Al2Zn5S8 in #119, evaluated at temperature T = 600 K by DFT (r2SCAN) => frequency below which heat is carried (50%) 45 cm-1, frequency below which heat is carried (90%) 88 cm-1
PtVHfS6 in #156 by OFR2 => calculated band gap 0.0 eV
VCuRb2S4 in #70, evaluated at temperature T = 600 K by r²SCAN+rVV10 => frequency below which heat is carried (50%) 40 cm-1, frequency below which heat is carried (90%) 153 cm-1
NbTiB3 in #63 by DFT (r2SCAN) => reflectance (450 nm) 49 %, reflectance (550 nm) 52 %, reflectance (633 nm) 52 %, reflectance (650 nm) 53 %
WSr2NaO6 in #14 by DFT (r2SCAN) => net moment 0.1 μB/atom
Al3PAs2 in #12 by r²SCAN+D3(BJ) => volume 17 Å³/atom
Ga3Ir in #136 by hybrid DFT (HSE06) => calculated least direct gap 0.33 eV, calculated band gap with spin-orbit coupling 0.00 eV
TaZr5Si4 in #83 by DFT (LDA) => volume 17 Å³/atom
δ-CaTeO3 by r²SCAN+rVV10 => electron mass (along c) 1.8 m_e, electron mass (along a) 2.2 m_e, electron mass (along b) 2.7 m_e
Y2MoO12Se3 in #2 by DFT (r2SCAN) => shear modulus 41.9 GPa, Young's modulus 108 GPa, Poisson ratio 0.28, density 4.92 g/cm³, hydrostatic bulk modulus 80.8 GPa, universal anisotropy index 1.1
ZrRu in contact with H-terminated diamond(001) by r²SCAN with HSE06 band edges (remark: this method failed its lab check) => electron barrier 3.59 eV, hole barrier 1.70 eV
GaInB2As3Sb in #8 by r²SCAN+SOC => density of states within about 0.2 eV of the Fermi level 0.035 states/eV per atom
VTl3Se2S2 in #42 by r²SCAN+rVV10 => hole mass (along a) 0.41 m_e, hole mass (along c) 0.91 m_e, hole mass (along b) 2.5 m_e
CmMnAsO in #129 by r²SCAN shifted to the HSE06 gap => refractive index at long wavelengths 3.08, electronic permittivity 9.48, refractive index at 589 nm 3.51, birefringence at long wavelengths 0.309, birefringence at 589 nm 0.333, onset of direct absorption at 1 per μm 1.56 eV
In6Y5Sr in #71 by DFT (r2SCAN) => states at the Fermi level 0.47 per eV per atom
NiNbY in #59 by DFT (r2SCAN) => permittivity at 633 nm (ε1) -5.2, permittivity at 633 nm (ε2) 23
1L BiOCl on a 1T-TaS2 electrode by r²SCAN+rVV10 => unrelaxed work of separation 0.232 J/m², spacing 3.19 Å, work function of the contact 5.20 eV
InSbS2 in #160 by rVV10 => energy of formation -0.4 eV/atom
Bi2GaIn6 in #12 by r²SCAN+rVV10 => quadrupole coupling size (Bi) 119 MHz, highest NQR line (Bi) 18.7 MHz
Zn7Sb2O12 in C2/c by DFT (r2SCAN) => field gradient Vzz (Sb) -5.93 ×10²¹ V/m², field gradient's asymmetry (Sb) 0.28, quadrupole coupling size (Sb) 77.9 MHz, highest NQR line (Sb) 23.0 MHz
orthorhombic Y2W3O12 in Pbcn, temperature: 300 by Boltzmann equation in r²SCAN => mean width of the phonons, as a share of their frequency, in r2SCAN at 300 K 26.1 %
V3B2 in contact with AlGaN2(10-10) by r²SCAN with HSE06 band edges (remark: this method failed its lab check) => electron barrier 1.72 eV, hole barrier 2.46 eV
PrNaTe2 in #227, vanadium on the Pr site, growth conditions most conducive to defect formation by r²SCAN+rVV10 with HSE06 band edges => formation energy with Fermi level at valence band top (charge +2) 1.12 eV, formation energy with Fermi level at valence band top (charge +1) 0.74 eV, formation energy with Fermi level at valence band top (charge 0) 0.84 eV, formation energy with Fermi level at valence band top (charge -1) 1.64 eV
PrGa in Cmcm by DFT (r2SCAN) => shear modulus 28.1 GPa, Young's modulus 72.1 GPa, Poisson ratio 0.28, density 6.48 g/cm³, hydrostatic bulk modulus 55.9 GPa, universal anisotropy index 0.64
C4H2CuN2O2 in #15 by r²SCAN+rVV10 => nearest neighbours (C–H) 1.08 Å, nearest neighbours (C–O) 1.23 Å, nearest neighbours (N–N) 1.33 Å, nearest neighbours (C–N) 1.35 Å, nearest neighbours (Cu–N) 1.92 Å
monolayer ZrSe2 on Ta(111) by r²SCAN+rVV10 with HSE06 band edges (remark: the sheet didn't stay whole; this method failed a lab check: a barrier's change between two contacts, against spectra) => electron barrier 0.409 eV, hole barrier 0.633 eV
PtTiS3Se in #156, biaxially strained by +0.8% in the (0001) plane by DFT (LDA) => density of states within about 0.2 eV of the Fermi level 0.339 states/eV per atom, energy relative to the unstrained cell 1.213 meV/atom, mean in-plane stress, positive in tension 1.391 GPa
KB21H18 in #5, conduction electrons by r²SCAN with spin–orbit coupling => Seebeck coefficient at 300 K (doping 1e+18 per cm³) -687 μV/K, Seebeck coefficient at 300 K (doping 1e+19 per cm³) -488 μV/K, Seebeck coefficient at 300 K (doping 1e+20 per cm³) -289 μV/K
AlCr2C (0001) surface in #160, terminated by Cr over C by DFT (r2SCAN) => work function 5.2 eV
ordered CdSb0.75As0.25 in #4, temperature: 300 by r²SCAN+rVV10 => lattice thermal conductivity in its best direction at 300 K by the Boltzmann equation in r2SCAN 1.09 W/(m K), mean lattice thermal conductivity with one isotope of each element at 300 K by the Boltzmann equation in r2SCAN 0.90 W/(m K), share of the heat-carrying phonons' scattering that is by four-phonon collisions at 300 K by the Boltzmann equation in r2SCAN 16.8 %, free path beyond which half of the heat is carried at 300 K by the Boltzmann equation in r2SCAN 51.8 nm, lattice thermal conductivity along a at 300 K by the Boltzmann equation in r2SCAN 1.08 W/(m K), lattice thermal conductivity along b at 300 K by the Boltzmann equation in r2SCAN 0.78 W/(m K)
Bi2Te3 in #12, F_Te defect, atomic position 4i: 0.43, 0, 0.14 by DD-RSH-CAM => transition level above valence band (+1/0) 0.41 eV, transition level below conduction band (+1/0) 0.00 eV
AlAg2Zr3 in #123 by DFT (r2SCAN) => net moment 0.0 μB/atom